DFT results

Q: What does r2SCAN+D3(BJ) give for a free-standing 2D crystal of ThOPo in P4/nmm, No. 129 (1 layer)?
A: The cleavage energy is 0.4 J/m^2.

Q: What does r2SCAN+D3(BJ) give for a free-standing 2D crystal of GaAlS3 in Cmc2_1, No. 36 (2 layers)?
A: The cleavage energy is 0.3 J/m^2.

Q: What does rVV10 give for a sheet of SnSe2 in R-3m (2 layers)?
A: The cleavage energy is 0.4 J/m^2.

Task: estimate the r2SCAN+rVV10 result for a free-standing 2D crystal of WMo2O8 in P-3m1, No. 164 (1 layer).
Answer: cleavage energy 0.6 J/m^2

Q: What does r2SCAN+D3(BJ) give for a free-standing 2D crystal of InSbSTe2 in Pm, No. 6 (2 layers)?
A: The cleavage energy is 0.3 J/m^2.

Q: What does HSE06+D3 give for a free-standing 2D crystal of InGa3Te2Se2 in Cm, No. 8 (1 layer)?
A: The cleavage energy is 0.2 J/m^2.

Q: What does r2SCAN+D3(BJ)-ATM give for a free-standing 2D crystal of BiNO4 in Aem2, No. 39 (1 layer)?
A: The cleavage energy is 0.2 J/m^2.

Q: What does HSE06+D3 give for a free-standing 2D crystal of LaH2Cl in R-3m, No. 166 (3 layers) (remark: doubtful: the cell may not be fully relaxed)?
A: The cleavage energy is 0.2 J/m^2.

Task: estimate the r2SCAN+D3(BJ) result for a sheet of ZrPt2Se4Te2 in Cm (2 layers).
Answer: cleavage energy 0.4 J/m^2

Q: What does HSE06+D3 give for a free-standing 2D crystal of In2Po5 in C2/m, No. 12 (1 layer)?
A: The cleavage energy is 0.2 J/m^2.

Task: estimate the rVV10 result for a sheet of Sb4STe5 in Cm (1 layer).
Answer: cleavage energy 0.4 J/m^2

Q: What does HSE06+D3 give for a free-standing 2D crystal of GaGeSe in R-3m, No. 166 (1 layer)?
A: The cleavage energy is 0.2 J/m^2.